DFT results

formula	symmetry	method	remark	result
rhombohedral Ag3CuSO	R3m	PBE+U	-	cell volume (hexagonal axes, 18 atoms) 370.3 Å³
rhombohedral Ni3Pt2Co2	R3m	EAM (force field)	-	unit cell volume (hexagonal axes) 252.5 Å³; number of atoms in the cell 21
cubic GaB3P4	P-43m	PET-MAD-S 1.6 (machine-learned potential)	-	unit cell volume (Z = 1) 108.8 Å³
trigonal GaBaGeH	P3m1	r2SCAN+rVV10	-	unit-cell volume 251.8 Å³; number of formula units Z 3
tetragonal NbK2Br4I2	I4/mmm	DFT-PBEsol	-	cell volume V (18 atoms) 601.6 Å³
orthorhombic NiCo4Ir2	Imm2	DFT-PBEsol	doubtful: it relaxed to a cell whose proportions differ from the given one's by over 8%	volume of the conventional unit cell 160.4 Å³; number of formula units Z 2; volume per atom 11.46 Å³
tetragonal Sn3InNi4Cu8	I4mm	DFT-PBEsol	-	unit cell volume 424.8 Å³; number of formula units Z 2
orthorhombic NiLa	Cmcm	DFT-PBEsol	-	unit cell volume (8 atoms) 173.3 Å³
orthorhombic Ni2IrSi6	Immm	PET-OMat-S (machine-learned potential)	-	unit cell volume 252.8 Å³; number of formula units Z 2
hexagonal InRh3CaGe	P-6m2	PET-OMAD-S (machine-learned potential)	-	volume of the conventional unit cell 108.9 Å³; number of atoms in the cell 6
rhombohedral InAc2Te	R-3m	r2SCAN+rVV10	-	unit cell volume (hexagonal axes) 463.7 Å³; number of atoms in the cell 12
tetragonal Ga2InScN4	I-4	PET-MAD-S 1.6 (machine-learned potential)	-	cell volume (16 atoms) 209.5 Å³
zinc-blende CdS	F-43m	DFT-PBE	-	unit-cell volume 209.2 Å³; number of formula units Z 4; volume per atom 26.14 Å³
Rb2Zn4As3H	P-3m1	r2SCAN+D3	-	unit-cell volume 227.8 Å³; number of formula units Z 1
rhombohedral SnSc2As	R-3m	DFT-r2SCAN	-	cell volume V (hexagonal axes) 272.8 Å³; number of atoms in the cell 12; volume per atom 22.73 Å³
MgZn7SeTe7	Pmm2	DFT-PBEsol	-	volume of the unit cell 444.4 Å³; number of formula units Z 1
orthorhombic Rh2Mo2WNb	Imm2	HSEsol	-	cell volume V 182.5 Å³; number of formula units Z 2
monoclinic Si2Se3S	Cm	PBE+D3(BJ)	-	conventional cell volume (12 atoms) 314.0 Å³
monoclinic V2O3	C2/m	r2SCAN+U	-	unit cell volume (40 atoms) 476.4 Å³
Si-III	-	DFT-r2SCAN	-	unit cell volume 293.8 Å³; number of atoms in the cell 16; volume per atom 18.36 Å³
tetragonal Mn2Sb	P4/nmm	PET-OMat-S (machine-learned potential)	not the ground state	unit cell volume (Z = 2) 101.1 Å³
MnSn2O6	Pbcn	DFT-r2SCAN	-	cell volume (Z = 4) 392.4 Å³
trigonal Al5InSb6	P3m1	DFT-PBEsol	-	cell volume V (Z = 1) 360.1 Å³
hexagonal LuBaGe4N7	P63mc	DFT-r2SCAN	-	volume of the unit cell (26 atoms) 344.2 Å³; volume per atom 13.24 Å³
1T-PdTe2	-	CHGNet 0.3.0 (machine-learned potential)	-	volume of the conventional unit cell 76.33 Å³; number of atoms in the cell 3
Ag2ZnGeS4	I-42m	r2SCAN+rVV10	-	conventional cell volume 337.8 Å³; number of atoms in the cell 16
rhombohedral GaNb2C	R-3m	PET-OMat-S (machine-learned potential)	-	volume of the unit cell (hexagonal axes) 177.9 Å³; number of formula units Z 3; volume per atom 14.83 Å³
tetragonal Co2PtAl5	I4/mmm	DFT-r2SCAN	-	cell volume V 209.0 Å³; number of formula units Z 2
tetragonal InHg2AgTe4	I-42m	PET-MAD-S 1.6 (machine-learned potential)	-	unit cell volume (Z = 2) 557.3 Å³; volume per atom 34.83 Å³
zinc-blende MgSe	F-43m	DFT-PBEsol	-	unit-cell volume (Z = 4) 209.3 Å³
rhombohedral PbBa3O4	R3m	r2SCAN+rVV10	-	unit cell volume (hexagonal axes, Z = 3) 488.2 Å³; volume per atom 20.34 Å³
Co2GaAl	P4/mmm	DFT-PBE	-	conventional cell volume (4 atoms) 47.09 Å³; volume per atom 11.77 Å³